First-principles data

Compound & Functional & Result \\
\hline
Pt3Ge/Ir(111) system at a strain of −2% and a temperature of 150 °C & VASP (RPBE) & mean d-band energy -2.52 eV; lowest second-layer exchange energy 0.68 eV; CO adsorption energy E_ads -1.00 eV; metal–adsorbate stretching frequency of CO adsorbed atop 479 1/cm \\
Rh/Ir(111) surface strained by +2% & VASP (RPBE) & mean d-band energy -1.72 eV; lowest second-layer exchange energy 0.01 eV; OH scaling-relation residual -0.11 eV; oxygen reduction overvoltage 1.29 V \\